formula; symmetry; case; theory; remark; calculated lowest direct band-gap energy E_dir [eV]
CsBrF2; Pnnm; (010)-plane biaxial strain: +0.5%; DD-r2SCANH; -; 8.049
AgYTe2; P-421m; -; GW (G0W0@r2SCAN); -; 1.629
ZrLiNaSe3; C2/m; -; DD-RSH-CAM; -; 2.468
ZrRu2Sn; Fm-3m; -; HISS; doubtful; 0.911